DFT results

At the r²SCAN with HSE06 band edges level, La_Ba in rhombohedral Ba₆SnNb₄O₁₈ in R3̄m (Wyckoff position 6c at (0, 0, 0.09)) (remark: further charges may be stable) shows a (0/+1) CTL above the VBM of 3.99 eV. According to PET-OMat-S+D3(BJ) (machine-learned potential), monoclinic W₂MoS₆ in Cm ((001) biaxial strain, ε = +2.4%) has a lowest zone-center optical phonon frequency (negative if imaginary) of 109.5 cm⁻¹.